With r²SCAN+rVV10, we obtain for monoclinic NpOBr2 (#8) a formation energy of -2.39 eV per atom.
Calculations on orthorhombic Ba2CeInSe5 (#36) with r²SCAN+rVV10 yield a formation energy of -1.93 eV per atom.